Computed values

DFT (PBE) run on monoclinic AlGa₃In₄N₈ (space group Pm, #6) finished: volume of the unit cell = 218.1 Å³, number of formula units Z = 1
r2SCAN meta-GGA run on SnPd4In (space group Cmmm) finished: volume of the unit cell (Z = 2) = 199.5 Å³
r2SCAN meta-GGA run on orthorhombic SnGe₃S₄ (space group Pmmm, #47) finished: volume of the unit cell = 166.8 Å³, number of formula units Z = 1
r2SCAN meta-GGA run on half-Heusler SnPtMg finished: volume of the unit cell (12 atoms) = 249.7 Å³
r2SCAN meta-GGA run on monoclinic Cd₂Pb₂SSe₃ (space group Pm, #6) finished: volume of the unit cell = 202.5 Å³, number of formula units Z = 1
r2SCAN meta-GGA run on monoclinic RhSrH₇ (space group C2, #5) finished: volume of the unit cell (Z = 2) = 173.0 Å³
r2SCAN+rVV10 run on hexagonal AlB₂ (space group P6/mmm, #191) finished: volume of the unit cell (3 atoms) = 25.32 Å³, volume per atom = 8.440 Å³
r2SCAN meta-GGA run on cubic MoW₂V (space group Fm3̄m, #225) finished: volume of the unit cell (Z = 4) = 241.8 Å³
r2SCAN meta-GGA run on orthorhombic Cu₂CaO₃ (space group Pmmn, #59) finished: volume of the unit cell (12 atoms) = 145.9 Å³
r2SCAN+rVV10 run on tetragonal Sr₉HO₈ (space group I4/mmm, #139) finished: volume of the unit cell = 613.1 Å³, number of atoms in the cell = 36
HSE06 hybrid DFT run on tetragonal Ag₃CdTi₄Zr₄ (space group I4mm, #107) finished: volume of the unit cell (Z = 2) = 466.4 Å³
r2SCAN meta-GGA run on orthorhombic W₅NbTa₂ (space group Cmmm, #65) finished: volume of the unit cell = 529.1 Å³, number of atoms in the cell = 32
r2SCAN+D3(BJ) run on Nb2GeSe2 (space group R-3m) finished: volume of the unit cell (hexagonal axes, 15 atoms) = 308.3 Å³
PET-OMat-S (machine-learned potential) run on triclinic Al₂Ga₄PSb₄As (space group P1, #1) finished: volume of the unit cell = 327.5 Å³, number of atoms in the cell = 12
MACE-MPA-0 (machine-learned potential) run on monoclinic PbCd₄S₃Te₂ (space group Cm, #8) finished: volume of the unit cell (20 atoms) = 632.5 Å³, volume per atom = 31.63 Å³
r2SCAN meta-GGA run on hexagonal CuLaGe (space group P6₃/mmc, #194) finished: volume of the unit cell = 132.2 Å³, number of formula units Z = 2
MACE-MPA-0 (machine-learned potential) run on monoclinic Ta₂ScYO₈ (space group P2, #3) finished: volume of the unit cell = 151.2 Å³, number of atoms in the cell = 12
r2SCAN meta-GGA run on Np3Se5 (space group Pnma) finished: volume of the unit cell = 822.4 Å³, number of atoms in the cell = 32, volume per atom = 25.70 Å³
PET-MAD-S 1.6 (machine-learned potential) run on orthorhombic CsFr₃BrCl₃ (space group Amm2, #38) finished: volume of the unit cell (16 atoms) = 738.1 Å³
r2SCAN+U run on orthorhombic Mo₂AlMnNiLi₃O₈ (space group C222, #21) finished: volume of the unit cell = 306.9 Å³, number of formula units Z = 2, volume per atom = 9.590 Å³
MACE-MPA-0+D3(BJ) (machine-learned potential) run on trigonal PtS₂ (space group P3̄m1, #164) (remark: doubtful: it relaxed to a cell whose proportions differ from the given one's by over 8%) finished: volume of the unit cell = 54.80 Å³, number of formula units Z = 1
GFN1-xTB (tight binding) run on TiO₂(B) (space group C2/m, #12) finished: volume of the unit cell (24 atoms) = 253.7 Å³, volume per atom = 10.57 Å³
PET-OMat-S (machine-learned potential) run on orthorhombic AuAg₃Ba₄As₂P₂ (space group Imm2, #44) finished: volume of the unit cell = 661.9 Å³, number of formula units Z = 2
SevenNet-l3i5 (machine-learned potential) run on hexagonal CuAgN (space group P6̄m2, #187) finished: volume of the unit cell (Z = 1) = 43.70 Å³